Calculated properties

With HSE06+SOC, we obtain for negative charge carriers (e⁻) in AgInTe$_{2}$ (silver indium ditelluride) in P$\bar{4}$m2 a thermopower S with 1e+18 carriers/cm³ at 600 K of -263 μV/K, a thermopower S with 1e+19 carriers/cm³ at 600 K of -128 μV/K and a thermopower S with 1e+20 carriers/cm³ at 600 K of -90 μV/K.

Calculations on the N$_{\mathrm{O}}$ defect in corundum (aluminum(III) oxide) with PBE0 (remark: N_O(+4) may not be converged) yield a (+4/+3) level relative to the valence band maximum of 0.57 eV.

Calculations on Ca$_{2}$GaRuO$_{6}$ in P2$_{1}$/c (at a temperature of 300 K) with r2SCAN yield a 100 × F$_{cubic}$/F$_{harmonic}$ at classical thermal displacements of 15, a four-phonon percentage of the total scattering rate of heat-carrying phonons of 6 and a tunnelling contribution as a percentage of thermal conductivity of 9.

With HSE06, we obtain for Sr$_{3}$In$_{2}$Ge$_{3}$O$_{12}$ garnet a calculated band gap of 4.45 eV.